We ran perturbation theory (r²SCAN) on CdLuCsTe3 (space group Cmcm, no. 63) (temperature: 300, bands: hse06, carriers: electrons, doping: 19) and found that its electronic contribution to the dielectric constant as entered in AMSET is 6.1.
When Be2CuBS4 (space group Pc, no. 7) (temperature: 300, bands: hse06, carriers: holes, doping: 19) is calculated with perturbation theory (r²SCAN), the electronic contribution to the dielectric constant as entered in AMSET is 6.1.
When PdGeS3 (space group C2/m, no. 12) (temperature: 300, bands: hse06, carriers: holes, doping: 19) is calculated with perturbation theory (r²SCAN), the electronic contribution to the dielectric constant as entered in AMSET is 7.2.